First-principles data

formula	symmetry	case	method	remark	γ_surf [J m-2]
Mg3Cu2Al(110) slab	Fd-3m	-	DFT (r2SCAN)	-	1.21
Hf3Co2Pd13Sn2(001) slab	C2/m	-	DFT (PBEsol)	-	1.61
Sr2NdBiO6	P21/c	(10-1) surface	DFT (r2SCAN)	-	1.07
Ca4PtO6(11-20) slab	R-3c	-	DFT (r2SCAN)	-	0.99
europium(II) hydride(001) slab	Pnma	13.8 Å film	DFT (PBEsol)	-	0.86
BaZnBi2(103) slab	I4/mmm	-	DFT (PBEsol)	-	0.49
Nd2HfBO2N3	Pnma	(120) surface	DFT (r2SCAN)	perhaps lowered by a distortion	1.06
epsilon-tricopper antimonide(010) slab	Pmmn	-	DFT (r2SCAN)	-	0.43
CoPdNi2(11-20) slab	P-6m2	3.8 Å film	DFT (PBEsol)	-	2.36
CuInTeS(011) slab	I212121	-	r2SCAN+rVV10	-	0.49
Ni4GeSi3(010) slab	Pmn21	10.4 Å film	DFT (r2SCAN)	-	2.32
AgZnGaS3(20-1) slab	Cm	-	DFT (r2SCAN)	-	0.51
BaNb2O3(PO4)2	R-3c	(10-14) surface, ending in O over O, O and Nb	DFT (r2SCAN)	-	1.09
Y2InN(20-21) slab	P63/mmc	-	DFT (r2SCAN)	-	1.07
BaLaNbVO6(10-17) slab	R-3	-	DFT (r2SCAN)	-	1.28
K2SrCr2O8(01-12) slab	R-3m	top layer O, then K	DFT (r2SCAN)	-	0.41